Computed values

When CaGd4O7 (space group P-1) is calculated with r²SCAN, the slope of E_g versus pressure is 16.3 meV/GPa, the calculated dE_g/d ln V is -2.11 eV, the calculated slope of the minimum direct gap vs. ln(V/V_0) is -1.88 eV, the volume dependence of the magnetic moment, ∂ln m/∂ln V is 0.02 and the bulk modulus B is 130 GPa.

We ran r²SCAN on Fe2Pd6Ga (space group C2/m) and found that its number of 3d electrons per iron atom in filled states is 6.4, its Fe 3d-band center vs. E_F (occupied states) is -3.59 eV, its number of 4d electrons per palladium atom in filled states is 9.3, its Pd 4d-band center vs. E_F (occupied states) is -3.06 eV, its number of 4s electrons per gallium atom in filled states is 1.2 and its Ga 4s-band center vs. E_F (occupied states) is -6.85 eV.

We ran WC on Ba3SiSeS3O (space group R3m) (remark: doubtful: it includes the strain energy of another functional's geometry) and found that its formation energy referenced to the R3m phases of Ba3SiS4O and Ba3SiSe4O is -4.866 meV/atom.

When Sr4MnTiO8 (space group Cmmm) is calculated with r²SCAN+U, the formation enthalpy is -3.07 eV per atom.